Simulation summary

| Compound | Space group | Theory | net magnetization [Bohr magnetons per atom] |
|---|---|---|---|
| LaInPb5 | Cm, no. 8 | DFT (r2SCAN) | 0.00 |
| YCo9Zn2 | P4/mbm, no. 127 | DFT (r2SCAN) | 1.22 |